- Ba2Ca2As2O (I4/mmm): r2SCAN+rVV10 mean on-site force constant Φii of Ba 66 N/m, mean on-site force constant Φii of Ca 99 N/m, mean on-site force constant Φii of As 71 N/m, mean on-site force constant Φii of O 101 N/m
- PbRb₂TeS (P2₁/m): r2SCAN+rVV10 formation energy -1.0 eV per atom